Simulation summary

formula & symmetry & functional & plasma frequency ωp [eV] & Fermi-surface rms average of vF [×10⁵ m/s] & product of resistivity and mean free path [×10⁻¹⁶ Ω m²] & min. plasma freq. [eV] & max. plasma freq. [eV] & electrical resistivity times electron mean free path (ρ·λ) for transport along the best axis [×10⁻¹⁶ Ω m²] \\
\hline
Pt₂ZrGa & #63 & r2SCAN meta-GGA & 3.73 & 5.90 & 22.5 & 2.02 & 5.35 & 12.0 \\
Mg₃Pd₄Ga & #139 & r2SCAN meta-GGA & 6.61 & 7.88 & 9.72 & 6.19 & 7.37 & 9.23 \\
Sc4MgRu2Ga & R-3m & r2SCAN meta-GGA & 2.92 & 3.60 & 22.4 & 2.73 & 3.01 & 21.2 \\
RbPdPu₂S₄ & #63 & r2SCAN meta-GGA & 1.04 & 1.35 & 74.8 & 0.23 & 1.67 & 31.2 \\
PtAu₂In₄ & #2 & r2SCAN meta-GGA & 6.25 & 9.68 & 12.8 & 5.23 & 7.12 & 10.4 \\
Mo₂CrIr₅ & #38 & r2SCAN meta-GGA & 3.66 & 3.38 & 14.4 & 2.52 & 4.11 & 11.4 \\
TiMnNi₂Pt₂Al₂ & #115 & r2SCAN meta-GGA & 4.49 & 4.22 & 11.2 & 2.85 & 5.12 & 8.80 \\
CuHg3S4 & Pmn21 & r2SCAN meta-GGA & 2.08 & 2.97 & 35.8 & 1.92 & 2.35 & 28.9 \\
LaPt₂GaAl & #129 & r2SCAN meta-GGA & 4.06 & 3.64 & 12.3 & 2.49 & 4.66 & 9.60 \\
Ca2AgGa & Amm2 & r2SCAN meta-GGA & 4.10 & 4.51 & 14.9 & 3.37 & 4.52 & 12.4 \\
BaLaNi₁₀ & #47 & r2SCAN meta-GGA & 3.65 & 3.27 & 14.1 & 3.39 & 4.10 & 11.0 \\
Ti10Ge3Si3 & P-62m & r2SCAN meta-GGA & 2.41 & 2.68 & 23.6 & 2.14 & 2.86 & 17.9 \\